First-principles data

At the HSE06 level, SrTaO2N [Ima2] shows a theoretical least direct gap of 1.85 eV, a theoretical band gap with spin-orbit coupling of 1.76 eV and a theoretical least direct gap with spin-orbit coupling of 1.76 eV. Experiment gives SrTaO2N (I4/mcm) an optical gap of 2.1 eV (powder, diffuse reflectance onset). Experiment gives SrTaO2N (perovskite, I4/mcm) an optical gap of 2.2 eV (diffuse reflectance).
At the HSE06 level, ZrAs2O7 [Pnnm, No. 58] shows a theoretical least direct gap of 5.58 eV and a theoretical band gap with spin-orbit coupling of 5.58 eV.
According to GW (G0W0 from r2SCAN), K2NiF4 [I4/mmm] has a theoretical least direct gap of 7.05 eV, a theoretical band gap with spin-orbit coupling of 7.00 eV, a quasiparticle weight at valence top of 0.72 and a quasiparticle weight at conduction bottom of 0.88.
According to GW (G0W0 from r2SCAN), CaSiO3-walstromite has a theoretical least direct gap of 7.98 eV, a quasiparticle weight at valence top of 0.80 and a quasiparticle weight at conduction bottom of 0.87.